Calculated properties

MEAM (force field) run on MnFe3 (Pmm2, #25) finished: lowest optical-branch frequency at the BZ center (negative for an imaginary mode) = 102.7 1/cm
r²SCAN run on KNaLi2O2 (P4/nmm, #129) finished: compression modulus = 46 GPa
GGA-PBE run on Mg3Tm (Pm-3m) finished: mean density of states in a window of roughly ±0.2 eV centred on EF = 3.592 states/eV per atom, ⟨vF⟩ = 1.225 10⁵ m/s, spin polarisation near the Fermi level = -79.13 %, maximum spin magnetic moment on a single atom = 1.268 Bohr magnetons
GGA-PBEsol run on K4ClF3 (Pm-3m, #221) finished: E_f = -2.45 eV atom⁻¹
r²SCAN run on Ti9N (C2/m, #12) finished: density = 4.70 g/cm3, energy above the convex hull of competing phases = 23 meV atom⁻¹, energy of cohesion = 5.11 eV atom⁻¹, Fermi-level density of states = 0.76 per eV per atom
r²SCANh run on ZnAsP (Pna21) finished: volume = 21.5 Å³ per atom
r²SCAN+U fit to orders run on cubic perovskite strontium manganite finished: magnon band width W_mag (fit to spin configurations) = 40 meV, Curie-Weiss temperature from energy mapping = -336 K, magnon velocity from energy mapping = 13.1 km/s, Néel temperature in the mean-field approximation from a fit to the energies of magnetic configurations = 239 K
r²SCAN run on rhombohedral perovskite rubidium germanium iodide finished: magnetic moment per atom = 0.00 μB/atom
VASP (PBEsol with hybrid band edges) run on Ge, doped with 10^20.08 cm⁻³ Ga, grown at 825 °C (remark: in holes, at the solubility limit) finished: log10 of the doping limit in cm⁻³ = 20.61
r²SCAN run on BaNiPbSn3 (Cmcm, #63) finished: E_f = -0.35 eV atom⁻¹
GGA-PBE run on Mn2CoZnC (P4/mmm) finished: magnetic moment per atom = 0.00 μB/atom
r²SCAN+rVV10 run on ThReB (P-6m2, #187) finished: magnetic moment per atom = 0.00 μB/atom